* Ca2TeAt2 in P-3m1: r2SCAN+rVV10 calculated bandgap 2.7 eV
* Hf2TiCu4Si4 in Immm: r2SCAN bulk modulus B 161 GPa
* Sc8Si3Te4S in R-3m: r2SCAN small-sphere absorption in water over the 400–700 nm range 15 μm²/μm³, small-sphere absorption in water over the 700–1350 nm range 5.5 μm²/μm³
* SrCF in C2/m: r2SCAN rms displacement of Sr along the a axis at 298 K 0.091 angstrom, rms displacement of Sr along the b axis at 298 K 0.095 angstrom, root mean square atomic displacement (Sr, ∥ c, 298 K) 0.099 angstrom, rms displacement of C along the a axis at 298 K 0.116 angstrom, rms displacement of C along the b axis at 298 K 0.126 angstrom, root mean square atomic displacement (C, ∥ c, 298 K) 0.109 angstrom
* Zr3MnO in Pm-3m: PBEsol+U (remark: doubtful) Hill shear modulus 48.47 GPa, Young's modulus (Voigt–Reuss–Hill average) 129.8 GPa, elastic constant C11 205.1 GPa, elastic constant C12 98.75 GPa, elastic constant C44 45.58 GPa, ν_VRH 0.339
* Ag3BO3 in R32: r2SCAN ħω_p 1.19 eV, rms electron group velocity at EF 2.06 ×10⁵ m/s, ρ0λ product 125 ×10⁻¹⁶ Ω m², minimum plasma frequency 0.95 eV, plasma frequency along the direction where it is highest 1.29 eV, figure of merit ρλ along the optimal transport axis 116 ×10⁻¹⁶ Ω m²
* LiPtIn2 in Fm-3m: r2SCAN imaginary dielectric function ε2 (interband only) at 3 eV 15, imaginary dielectric function ε2 (interband only) at 5 eV 6.8
* Ca6ZrSe8 in Fm-3m: r2SCAN+rVV10 effective mass of electrons 0.84 m₀
* BaAu4In4 in P42/nmc: r2SCAN orbital-resolved DOS at EF for Ba 5d (eV⁻¹ per Ba atom) 0.63, orbital-resolved DOS at EF for Au 5d (eV⁻¹ per Au atom) 0.085, orbital-resolved DOS at EF for In 5s (eV⁻¹ per In atom) 0.10, orbital-resolved DOS at EF for In 5p (eV⁻¹ per In atom) 0.50
* Pd2AgAu in P2/m: HSE06 softest optical mode frequency at q = 0 (negative if unstable) 76.55 cm⁻¹
* Cs3Pd2Br7 in I4/mmm: r2SCAN+rVV10 in-plane (ab) hole effective mass 0.17 m₀, hole effective mass along [001] 19 m₀
* Ca5PdAu4 in P4/mmm: r2SCAN real part of the dielectric constant at a wavelength of 633 nm -6.0, ε″(633 nm) 7.1
* (101) ordered TiIn0.8Al0.2 surface in P4/mmm, 8.7 Å film: PBEsol E_vac − EF 3.8 eV
* AgHg2InS4 in Cm: TPSS (remark: doubtful: it includes the strain energy of another functional's geometry) formation energy per atom -0.2 eV/atom
* Ba2CaCr2F14 in P2/c: r2SCAN+U hole effective mass along the a axis 6.1 m₀, mh* (∥ b) 22 m₀
* SmZnPO in R-3m: r2SCAN low-frequency dielectric constant 18
* Cs3PbMn2Cl9 in P-3m1: r2SCAN+U+rVV10 shifted to the HSE06 gap long-wavelength refractive index 1.83, ion-clamped dielectric constant 3.35, optical constant n at 589 nm 1.87, long-wavelength refractive-index anisotropy 0.005, Δn at 589 nm 0.005, Abbe number (νd) 28
* Ti2VSe4 in C2/m: r2SCAN shifted to the HSE06 gap calculated blueshift of the absorption onset from the bandgap 0.22 eV, photon energy at which the direct absorption coefficient reaches 10 μm⁻¹ 1.19 eV, α_dir(589 nm) 44 per μm, photovoltaic efficiency limit of a 0.5 μm film from direct optical transitions 25.0 %
* pyrite-type PdN2, n-type carriers: r2SCAN + SOC (remark: The undoped crystal's own electrons and holes change the coefficient by 10 μV/K or more up to 10²⁰ per cm³ at 300 K, up to 10²¹ at 600 K and up to 10²¹ at 900 K, and the second set's often at heavier doping and lower temperature too. Those values, of which some even have their sign reversed, hang on the gap, and on giving electrons and holes the same relaxation time. r2SCAN usually makes a gap too narrow. HSE06 gives these bands a gap of 0.16 eV) maximum S²σ/τ at 600 K 120 ×10¹⁰ W/(m K² s), maximum S²σ/τ at 900 K 99 ×10¹⁰ W/(m K² s)
* Sc3Au4Si4 in Immm: r2SCAN N(EF) including spin-orbit coupling 0.23 per eV per atom
* Ba3W2O9 in R-3c, K on Ba's site: r2SCAN with HSE06 band edges ZPL of the conduction-band-to-defect transition (initial charge state 0) 3.81 eV, reorganization energy for electron capture by the q = 0 defect 1.35 eV, average phonon energy for electron capture in charge state 0 54 meV, lower limit of the Huang-Rhys parameter for electron capture at q = 0 25.2, configuration-coordinate crossing-point barrier for electron capture by the 0 charge state 1.12 eV, emission maximum assuming radiative electron capture by a center of charge 0 2.46 eV
* Mg3MnS4 in P2/c, at 300 K: r2SCAN phononic part of the thermal conductivity 5.4 W m⁻¹ K⁻¹, lattice contribution to thermal conductivity in the isotopically pure limit 5.4 W m⁻¹ K⁻¹, lattice thermal conductivity including grain-boundary scattering (100 nm grains) 3.4 W m⁻¹ K⁻¹, lattice thermal diffusivity 2.5 mm²/s, constant-volume heat capacity 2.14 MJ/(m³ K), heat-capacity-weighted anharmonic linewidth (% of frequency) 2.3
* BaCu2SnS4 in P3121: r2SCAN+rVV10 total magnetic moment per atom 0.0 μ_B/atom
* C7H5BrN2 in P21/c: r2SCAN+rVV10 shifted to the HSE06 gap refractive index nb at 589 nm 1.66, 589 nm refractive index for polarization 7° off the c-axis 1.88, principal refractive index at 589 nm (axis close to the bc-plane normal) 2.29